Computed values

Q: What does r2SCAN+rVV10 give for Zn₂Sn₂Sb₃As [No. 5]?
A: The unit-cell volume (16 atoms) is 472.2 Å³ and the volume per atom is 29.51 Å³.